First-principles data

Calculations on ReWB₄ (P-6m2, no. 187) with r²SCAN yield a net magnetic moment of 0.00 μB per formula unit.
Calculations on La3SnO6 (R-3) with HSE06 yield a net magnetic moment of 0.00 μB per formula unit.